| Formula | Symmetry | Functional | Remark | Result |
|---|---|---|---|---|
| BaCaPb | Pnma | PET-OMAD-S (machine-learned potential) | - | conventional cell volume 450.0 Å³; number of atoms in the cell 12; volume per atom 37.50 Å³ |
| Ba2MgO3 | P-3m1, trigonal | r²SCAN | - | conventional cell volume 101.5 Å³; number of atoms in the cell 6; volume per atom 16.92 Å³ |
| AgAsSe2 | R-3m | PET-OMat-S (machine-learned potential) | - | conventional cell volume (hexagonal axes, Z = 3) 262.1 Å³ |
| Rb2UNbO6 | Fm-3m, cubic | r2SCAN+U | - | conventional cell volume (Z = 4) 587.6 Å³ |
| AgBi2SbO6 | P-1, triclinic | r2SCAN+rVV10 | - | conventional cell volume (40 atoms) 577.2 Å³ |
| RaGeSi5N8 | Cm, monoclinic | HSE | - | conventional cell volume 371.4 Å³; number of formula units Z 2; volume per atom 12.38 Å³ |
| NaBiSe2 | R-3m, rhombohedral | PBE+D3 | - | conventional cell volume (hexagonal axes, Z = 3) 323.6 Å³; volume per atom 26.97 Å³ |
| Mn2Ru4SiGe | P4/mmm | HSE | - | conventional cell volume 104.3 Å³; number of formula units Z 1; volume per atom 13.03 Å³ |
| Sb2SSeTe | P21/m, monoclinic | r2SCAN+D3(BJ) | - | conventional cell volume 289.1 Å³; number of atoms in the cell 10 |
| SrHgO2 | P63/mmc | r2SCAN+rVV10 | - | conventional cell volume (8 atoms) 158.9 Å³ |
| La2AgSi2 | C2/m, monoclinic | PET-OMAD-S (machine-learned potential) | - | conventional cell volume 461.2 Å³; number of atoms in the cell 20 |
| SnI2 | Pnma, orthorhombic | r2SCAN+rVV10 | - | conventional cell volume 475.7 Å³; number of formula units Z 4; volume per atom 39.64 Å³ |
| MoCoGe4 | Pmc21, orthorhombic | PET-OMat-S (machine-learned potential) | - | conventional cell volume 183.3 Å³; number of atoms in the cell 12 |
| Ta2NbC3 | Immm, orthorhombic | GGA-PBE | - | conventional cell volume 134.6 Å³; number of atoms in the cell 12 |
| SrNiGa | C2/m, monoclinic | r²SCAN | - | conventional cell volume 259.7 Å³; number of atoms in the cell 12; volume per atom 21.64 Å³ |
| ErCu2In | Fm-3m, cubic | MACE-MPA-0 (machine-learned potential) | - | conventional cell volume 292.2 Å³; number of formula units Z 4 |
| SrGa3Si | I4mm, tetragonal | GGA-PBEsol | doubtful: two programs disagree under PBEsol | conventional cell volume 203.1 Å³; number of formula units Z 2 |
| Al7GaP2As6 | Imm2, orthorhombic | GFN1-xTB (tight binding) | - | conventional cell volume 695.8 Å³; number of formula units Z 2; volume per atom 21.74 Å³ |
| WAl5 | R32 | LDA+SOC | - | conventional cell volume (hexagonal axes, Z = 3) 266.6 Å³; volume per atom 14.81 Å³ |
| diamond cubic Si | Fd-3m | DFT-LDA | - | conventional cell volume 159.6 Å³; number of atoms in the cell 8 |
| Zr3Rh2In3 | P-62m, hexagonal | r²SCAN | - | conventional cell volume (8 atoms) 160.2 Å³ |
| LiVF6 | C2/m, monoclinic | PET-MAD-S 1.6 (machine-learned potential) | - | conventional cell volume (Z = 2) 206.6 Å³ |
| Fe5Mn2Ni5 | C2/m, monoclinic | MEAM (force field) | - | conventional cell volume (Z = 2) 279.6 Å³; volume per atom 11.65 Å³ |
| Sr2AgAuPd2Si4 | C222, orthorhombic | GGA-PBEsol | - | conventional cell volume (Z = 2) 374.1 Å³; volume per atom 18.71 Å³ |